Simulation summary

VAu3 (space group P4/nmm) by r²SCAN => distance to the convex hull 95 meV/atom, cohesive energy per atom 3.77 eV atom⁻¹, N(E$_{F}$) 0.29 per eV per atom, unenhanced Sommerfeld coefficient γ 2.72 mJ/(mol K²), D$_{calc}$ 15.67 g cm⁻³, ΔE$_{f}$ with SOC -0.048 eV atom⁻¹
SrCaLaBiO6 (space group Pc) by r²SCAN => heat capacity at 50 K and constant volume 43 J/(mol K), heat capacity at 100 K and constant volume 101 J/(mol K), heat capacity at 200 K and constant volume 174 J/(mol K), heat capacity at 298 K and constant volume 208 J/(mol K), heat capacity at 600 K and constant volume 237 J/(mol K), heat capacity at 1000 K and constant volume 245 J/(mol K)